the study of adsorption in HSE06+D4 (starting from r2SCAN's structures) predicts that the (010) surface of Ag2HgGeSeS3 (Cm) has an adsorption energy of CO by HSE06+D4 of -0.46 eV.